DFT-PBE gives Cr5CsS8 (C2/m) a total spin moment of 0.00 μB per formula unit.

r2SCAN+U predicts that VBiO3F (P2_1/c) has a total magnetic moment of 1.00 μB/formula unit.

r2SCAN+rVV10 gives TlNa6I8 (Fm-3m) a net magnetic moment of 0.00 μB/formula unit.

WC predicts that VTaSe5 (I4mm) has a total moment μ_tot of 0.00 μB per formula unit.

DFT-PBEsol predicts that MoTaC (P-3m1) has a total magnetic moment per formula unit of 0.00 μB.

r2SCAN+U gives AmU2O6 (P2) a total spin moment of 9.0 μB/formula unit.

DFT (r2SCAN) predicts that Be6Cr6Hf (Immm) has a total spin moment of 0.00 μB/formula unit.

DFT (r2SCAN) gives Al3CsSi2F18 (P-3m1) a total spin moment of 0.00 μB/formula unit.

r2SCANh gives Zr2SrO5 (Pnma) a net moment of 0.00 μB/formula unit.

r2SCAN+rVV10 predicts that MgCsTeBr (P-42m) has a total moment μ_tot of 0.00 μB per formula unit.

DFT (r2SCAN) predicts that VAuS2 (P6_3/mmc) has a magnetic moment per formula unit of 0.00 μB.

DFT (r2SCAN) gives CuZn (P213) a magnetic moment of 0.00 μB per formula unit.

DFT-PBE gives Cs2BeTiS4 (Fddd) a magnetic moment per formula unit of 0.00 μB.

DFT (r2SCAN) predicts that InNi9Sc2 (R-3m) has a total spin moment per formula unit of 2.05 μB.

DFT-PBE predicts that TiOHCl (Pmm2) (remark: another spin order may be lower) has a total spin moment of 1.45 μB/formula unit.

LAK predicts that berthierite (FeSb2S4) (Pnma) (remark: in its own antiferromagnetic order) has a magnetic moment of 0.00 μB/formula unit.

vdW-DF-C09 predicts that MnBaSO (P2_1/m) has a net magnetic moment of 0.00 μB/formula unit.

DFT (r2SCAN) predicts that Ni2Sb3 (P63/mmc) has a total spin moment of 0.00 μB/formula unit.

DFT (r2SCAN) gives Hf4RuCu (P4/mmm) a magnetic moment of 0.00 μB per formula unit.

DFT (r2SCAN) gives Pd12Cu3Zn (P4/mmm) a net moment of 0.00 μB/formula unit.

r2SCAN+rVV10 predicts that CrMn3Te4 (I-42m) (remark: the magnetic order is undecided) has a total magnetic moment of 0.00 μB/formula unit.

r2SCAN+U gives V2ZrO6 (Pbca) (remark: the magnetic order is undecided) a magnetic moment per formula unit of 2.00 μB.

r2SCAN+rVV10 predicts that Na5RbAs2 (P3m1) has a magnetic moment of 0.00 μB/formula unit.

DFT (r2SCAN) predicts that In2Ir2Ca3 (Pbcm) has a magnetic moment of 0.00 μB per formula unit.